Simulation summary

Within r2SCAN, Y14Al19B6 (space group P-3m1, no. 164) is found to have a cell volume (39 atoms) of 741.0 Å³.

Ta2Fe2MoNi (space group C2/m, no. 12) was studied in HSE06 (remark: doubtful), where its cell volume (Z = 2) equals 176.7 Å³ and its volume per atom equals 14.72 Å³.

Within r2SCAN+rVV10, Hf3CS3 (space group P2_1/m, no. 11) is found to have a cell volume (14 atoms) of 244.2 Å³.

BiCuCr2O8 (space group I-4m2, no. 119) was studied in r2SCAN+U, where its cell volume equals 311.5 Å³, its number of atoms in the cell equals 24 and its volume per atom equals 12.98 Å³.